Simulation summary

crystal & symmetry & theory & remark & result \\
\hline
GaBrI$_{2}$ & P$\bar{1}$ & SevenNet-0+D3(BJ) (machine-learned potential) & - & lowest optical phonon at the zone centre (negative if imaginary) 28.77 cm⁻¹ \\
Ca$_{2}$Pt$_{3}$AlSi$_{4}$ & P$\bar{4}$m2 & r²SCAN & - & formation energy -0.91 eV/atom \\
La$_{5}$As$_{3}$ & P6$_{3}$/mcm & WC & - & density of states within about 0.4 eV of the Fermi level 0.987 states/eV per atom \\
MoCrAs2 & Imm2 & r²SCAN & - & field gradient Vzz (Mo) -1.90 ×10²¹ V/m²; field gradient's asymmetry (Mo) 0.82; quadrupole coupling size (Mo) 1.01 MHz; highest NQR line (Mo) 0.276 MHz; field gradient Vzz (Cr) -1.12 ×10²¹ V/m²; field gradient's asymmetry (Cr) 0.81 \\
Nb$_{6}$MoIr & Amm2 & r²SCAN & - & resistivity times mean free path along worst axis 11.8 ×10⁻¹⁶ Ω m² \\
vertical CdBr$_{2}$/BiOBr heterostructure of monolayers & - & HSE06 with r2SCAN's spin-orbit shift & - & computed lower sheet's gap 3.08 eV; computed upper sheet's gap 4.38 eV \\
SrAg$_{2}$SiSe$_{3}$S & P1 & r2SCAN+rVV10 and r2SCAN & signs depend on the cell's orientation & piezoelectric stress coefficient (e21) 0.00 C/m²; piezoelectric stress coefficient (e22) -0.04 C/m²; piezoelectric stress coefficient (e23) 0.12 C/m²; piezoelectric stress coefficient (e24) -0.01 C/m²; piezoelectric stress coefficient (e25) 0.07 C/m²; piezoelectric stress coefficient (e26) 0.03 C/m² \\
NaCd$_{2}$AlF$_{8}$ & Cmmm & r2SCAN shifted to the HSE06 gap & - & refractive index at long wavelengths 1.44; electronic permittivity 2.08; refractive index at 589 nm 1.45; birefringence at long wavelengths 0.021; birefringence at 589 nm 0.022; Abbe number 84 \\